Calculated properties

Crystal; Space group; Method; Result
InAlS2; Cm; hybrid DFT (HSE06); conventional cell volume (16 atoms) 413.1 Å³
KLi6AsO6; R-3m, no. 166; DFT (PBEsol); "conventional cell volume (hexagonal axes, 42 atoms) 389.7 Å³; volume per atom 9.278 Å³"
Ti3C; P42/mnm, no. 136; DFT (r2SCAN); "conventional cell volume (Z = 4) 232.2 Å³; volume per atom 14.51 Å³"
Ti4VMo3C4; R3m, no. 160; DFT (r2SCAN); "conventional cell volume (hexagonal axes) 449.6 Å³; number of atoms in the cell 36"
Na5NiO4; Pmmn; DFT (r2SCAN); "conventional cell volume (Z = 2) 277.4 Å³; volume per atom 13.87 Å³"
RuC3O3Br2; C2/m, no. 12; r²SCAN+rVV10; "conventional cell volume 680.0 Å³; number of formula units Z 4"
Pb2SeTe; R-3m; DFT (PBE); "conventional cell volume (hexagonal axes) 389.4 Å³; number of formula units Z 3"
BiBO3; R3m; DFT (r2SCAN); "conventional cell volume (hexagonal axes) 185.5 Å³; number of atoms in the cell 15"
Mg3Te2Se; Cc, no. 9; DFT (r2SCAN); conventional cell volume (24 atoms) 745.9 Å³
TaNbSi2; P-6m2, no. 187; PET-MAD-S 1.6 (machine-learned potential); conventional cell volume (4 atoms) 83.18 Å³
NaIn3P2Se2; P-4m2, no. 115; r²SCAN+D3(BJ); "conventional cell volume 220.7 Å³; number of formula units Z 1"
AgAlSe2; P42/m; DFT (r2SCAN); conventional cell volume (8 atoms) 240.1 Å³
W2MoReSe8; Pmm2; r²SCAN+rVV10; conventional cell volume (Z = 1) 248.3 Å³
tungsten silicide; Fddd, no. 70; DFT (PBEsol); "conventional cell volume 319.9 Å³; number of atoms in the cell 24"
KLaTi2Se6; P4/mmm; PET-OMat-S (machine-learned potential); conventional cell volume (10 atoms) 254.7 Å³
Mg3ZnSe2S2; P4/mmm, no. 123; DFT (PBEsol); "conventional cell volume 147.1 Å³; number of formula units Z 1; volume per atom 18.39 Å³"